DFT results

monoclinic Al7BN8 in Cm, substitutional zirconium on the aluminum site, Wyckoff position 4b at (0.34, 0.24, 0.17); HSE06 hybrid DFT (remark: further charges may be stable); zero-phonon line for hole capture in charge state 0: 3.67 eV; relaxation energy for hole capture in charge state 0: 0.95 eV; mean phonon energy of the q → q + 1 hole-capture transition with q = 0: 86 meV; S (Huang–Rhys, lower bound) for h⁺ capture at q = 0: 11.0; classical energy barrier for hole capture by multiphonon emission at charge 0: 1.96 eV; photoluminescence peak energy for radiative recombination of a valence-band hole with the defect in charge state 0: 2.72 eV
rhombohedral Ba2BiSbO6 in R-3, vacant oxygen site; r2SCAN with HSE06 band edges; 0–0 transition energy for electron capture starting from charge state +1: 1.58 eV; Franck-Condon shift d_FC for capture of an electron by a center of charge +1: 0.88 eV; average phonon energy for electron capture in charge state +1: 49 meV; lower bound to the Huang-Rhys S factor for electron capture at a centre in charge state +1: 17.9; classical activation energy for non-radiative electron capture by a centre of charge +1: 0.14 eV; emission peak energy for radiative electron capture in charge state +1: 0.69 eV
In3AlSb4 in I-42m, interstitial Sb; r2SCAN+rVV10 with HSE06 band edges; zero-phonon line for hole capture in charge state 0: 0.50 eV; relaxation energy for hole capture in charge state 0: 0.33 eV
triclinic Lu5GaS9 in P-1, substitutional zirconium on the lutetium site, Wyckoff 2i, at 0.36 0.16 0.77 in direct coordinates; r2SCAN with HSE06 band edges (remark: further charges may be stable); zero-phonon line for hole capture in charge state 0: 2.10 eV; relaxation energy for hole capture in charge state 0: 0.41 eV; mean phonon energy of the q → q + 1 hole-capture transition with q = 0: 30 meV; S (Huang–Rhys, lower bound) for h⁺ capture at q = 0: 13.4; classical energy barrier for hole capture by multiphonon emission at charge 0: 1.76 eV; photoluminescence peak energy for radiative recombination of a valence-band hole with the defect in charge state 0: 1.69 eV